Calculated properties

When Al4SbP3 (P-43m, cubic) is calculated with PBE, the unit cell volume (8 atoms) is 186.4 Å³.

When Li2ScCuSb2 (P3m1, trigonal) is calculated with r2SCAN, the unit cell volume is 112.6 Å³ and the number of formula units Z is 1.

When TiTaWAl (F-43m, cubic) is calculated with r2SCAN, the unit cell volume (16 atoms) is 262.2 Å³ and the volume per atom is 16.39 Å³.

When Al4As3P (P-43m, cubic) is calculated with PBEsol, the unit cell volume is 177.7 Å³ and the number of formula units Z is 1.

When body-centered cubic Nb is calculated with PBEsol, the unit cell volume (2 atoms) is 34.81 Å³.

We ran PET-OMat-S (machine-learned potential) on Zn4GaGe (Pmmm, orthorhombic) (remark: doubtful: it relaxed to a cell whose proportions differ from the given one's by over 8%) and found that its unit cell volume is 102.4 Å³ and its number of atoms in the cell is 6.

When Sc6Sb5Se (C2/m, monoclinic) is calculated with r²SCAN+D3(BJ)-ATM, the unit cell volume (Z = 2) is 581.8 Å³.

We ran HSE06 on CrMo2Mn6Si3 (C2/m) and found that its unit cell volume (24 atoms) is 272.1 Å³ and its volume per atom is 11.34 Å³.